Cu2NaS4Sb [I-42m]; PET-MAD-S 1.6 (machine-learned potential); formation energy -0.52 eV/atom
CuAgCl2 [P-4m2]; AM05; computed band gap 0.42 eV
Ta9VO25 (tantalum vanadium oxide) [I-4]; r2SCAN (remark: signs depend on the cell's orientation); second-harmonic coefficient (d14) -1.23 pm/V; second-harmonic coefficient (d31) -0.28 pm/V
H2O8S2Zn [P21/c]; r2SCAN; field gradient Vzz (Zn) 2.23 ×10²¹ V/m²; field gradient's asymmetry (Zn) 0.34; quadrupole coupling size (Zn) 6.57 MHz; highest NQR line (Zn) 1.93 MHz; field gradient Vzz (H) 3.00 ×10²¹ V/m²; field gradient's asymmetry (H) 0.17
SrMg3SnN4 [Cm]; r2SCAN; shear modulus 54.8 GPa; Young's modulus 140 GPa; Poisson ratio 0.28; density 4.38 g/cm³; hydrostatic bulk modulus 106 GPa; universal anisotropy index 0.60
LaBiO3 (lanthanum bismuth oxide) [P21/m]; r2SCAN; quadrupole coupling size (Bi) 507 MHz; highest NQR line (Bi) 81.5 MHz
nickel(111) coating on silicon nitride (0001) (β-silicon nitride structure); r2SCAN+rVV10 (remark: this method failed its lab check); work of separation 2.58 J/m²; work of adhesion (at most twice the metal's surface energy) 2.58 J/m²; contact angle 88 degrees
RuV2O6 (ruthenium vanadium oxide) [P-1]; r2SCAN+U; magnetic moment 0.22 μB/atom
RbMgSbCl6 [P312], on the lattice of RbMgSbBr6; r2SCAN; computed smallest direct gap 3.762 eV
TlCoNbS3 (thallium cobalt niobium sulfide) [P21/m]; r2SCAN; sizes of spin moments (with spin-orbit coupling, Co) 1.53 μB; sizes of spin moments (with spin-orbit coupling, Nb) 0.34 μB
cubic lead fluoride (110) on top of cubic cuprous oxide (110); r2SCAN+rVV10; shortest distance across 1.85 Å
Sc2CoGe3 [Cm]; r2SCAN; reflectance (450 nm) 50 %; reflectance (550 nm) 53 %; reflectance (633 nm) 57 %; reflectance (650 nm) 57 %
AlCdSSb [R3m], at 300 kelvin; r2SCAN+rVV10; lattice thermal conductivity 9.9 W/(m K); isotopically pure lattice thermal conductivity 10 W/(m K); lattice thermal conductivity in 100 nm grains 4.7 W/(m K); lattice thermal diffusivity 7.1 mm²/s; isochoric heat capacity 1.40 MJ/(m³ K); heat capacity weighted anharmonic linewidth percent of frequency 1.1
BaMn2O3 [Immm], at 300 K; r2SCAN+U; lattice thermal conductivity within one 100 nm grain (a) 3.4 W/(m K); lattice thermal conductivity within one 100 nm grain (b) 4.0 W/(m K); lattice thermal conductivity within one 100 nm grain (c) 2.7 W/(m K)
Ru2NbGe (ruthenium niobium germanide) [I4/mmm]; r2SCAN; colour CIELAB (L*) 80; colour CIELAB (a*) -1; colour CIELAB (b*) -4; colour CIELAB (C*) 4
C4H9Br3FMnN [P21]; r2SCAN+rVV10; distance to the next valence band of its spin 0.03 eV